Within a model fitted to full electron-phonon transport (PBEsol, on bands fitted to HSE06's, with spin-orbit coupling), CuZn2AlSe4 (space group I-42m) is found to have a p-type PF_max (averaged over directions, model fitted to full electron-phonon matrix elements) of 9.0 μW/(cm K²).
Within a model fitted to full electron-phonon transport (PBEsol, on bands fitted to HSE06's, with spin-orbit coupling), MgGa2SnN4 (space group I-42m) (remark: not converged) is found to have a p-type PF_max (averaged over directions, model fitted to full electron-phonon matrix elements) of 33 μW/(cm K²).